DFT results

Task: estimate the DFT (r2SCAN) result for the (010) face of V₃Mo₂Re₄N₈ [Pmn2₁].
Answer: surface energy 2.2 J/m²

Task: estimate the DFT-PBEsol result for the (11-20) face of HfPo [P6₃/mmc] (film thickness 9.3 Å).
Answer: surface energy 0.8 J/m²